Simulation summary

cubic perovskite KNiF₃ [#221] by r2SCAN meta-GGA -> volume of the unit cell 63.70 Å³, number of formula units Z 1, volume per atom 12.74 Å³